Computed values

Sr3(AsO4)2 in R-3m, no. 166; ensemble Monte Carlo (on r2SCAN's valleys corrected by HSE06) (remark: with imaginary phonons left out); fall of the electrons' velocity between the field of its maximum and twice that field: 20 %; maximum drift velocity of electrons: 1.68 10⁷ cm/s; field at which electrons reach 90% of their maximum velocity: 650 kV/cm; electron mobility along the field by Monte Carlo: 32 cm²/(V s); field at the electrons' peak velocity: 900 kV/cm; mean energy of electrons at 20 kV/cm: 0.041 eV
GaGeS3 in P-31m, no. 162; ensemble Monte Carlo (on r2SCAN's valleys corrected by HSE06); fall of the electrons' velocity between the field of its maximum and twice that field: 34 %; maximum drift velocity of electrons: 1.38 10⁷ cm/s; field at which electrons reach 90% of their maximum velocity: 44 kV/cm; electron mobility along the field by Monte Carlo: 380 cm²/(V s); field at the electrons' peak velocity: 59 kV/cm; mean energy of electrons at 100 kV/cm: 0.380 eV